Calculated properties

Within r2SCAN+rVV10, As4ClFrO6 in P6/mmm, #191 (at 300 kelvin) is found to have a median group velocity of heat-carrying phonons along the direction of highest thermal conductivity of 2.7 km s⁻¹ and a median phonon lifetime (heat-carrying modes, κ_max direction) of 1.7 ps.
Within r²SCAN, CrGa2InS6 in C2/c, #15 is found to have an electric field gradient V_zz at In of -6.20 ×10²¹ V/m², an EFG asymmetry parameter η at the In site of 0.03, an absolute value of eQV_zz/h at the indium nucleus of 116 MHz, a highest nuclear quadrupole resonance frequency of indium of 19.3 MHz, an electric field gradient V_zz at Ga of -3.07 ×10²¹ V/m² and an EFG asymmetry parameter η at the Ga site of 0.95.
Within vdW-DF-cx, KBH4 (potassium tetrahydroborate) in P4_2/nmc, #137 is found to have an enthalpy of formation of -0.40 eV/atom. Experimentally, KBH4 (Fm-3m) has a formation enthalpy of -54.4 kcal/mol, or -0.393 eV/atom (298 K, solution calorimetry).
Within GGA-PBEsol, Cs2AlH5 in P4/mmm is found to have an elastic modulus C33 of 53.28 GPa, an elastic modulus C44 of 20.82 GPa, a ν_H of 0.188, a v_L (polycrystal) of 3.528 km s⁻¹, an isotropic aggregate V_S of 2.188 km s⁻¹ and a Θ_D (elastic) of 269.6 K.
Within r2SCAN+rVV10, TeF4 in C2/c is found to have a formation energy relative to the convex hull of 53 meV atom⁻¹, an atomisation energy per atom of 3.43 eV/atom, a ρ_calc of 4.29 g/cc and a formation energy per atom including spin-orbit coupling of -2.205 eV/atom. Experimentally, TeF4 (P212121) has a density of 4.21 g/cm³ and a formation enthalpy of -1032.2 kJ/mol (298 K).
Within vdW-DF3-opt2, Al2O3 (aluminium oxide) in R3m, #160 (-1.5% biaxial strain parallel to (0001)) is found to have a calculated direct band gap of 4.350 eV. In the lab, unstrained Al2O3 (α, R-3c) shows a band gap of 8.8 eV (direct).
BiLuO2 in R-3m, #166 was studied in r²SCAN, where its axial strain ε_a (%) at a volume strain of 1% equals 0.37 and its percent c-axis strain at 1% volumetric strain equals 0.27.
A phosphorus vacancy in GeMg2P4Sn in I-4, #82 (optimal growth conditions for forming the defect) was studied in r2SCAN with HSE06 band edges, where its defect formation energy at the valence band maximum (q = +3) equals 1.21 eV, its defect formation energy at the valence band maximum (q = +2) equals 1.16 eV, its defect formation energy at the valence band maximum (q = +1) equals 1.15 eV, its defect formation energy at the valence band maximum (q = 0) equals 2.02 eV, its defect formation energy at the valence band maximum (q = -1) equals 3.24 eV and its defect formation energy at the valence band maximum (q = -2) equals 5.72 eV.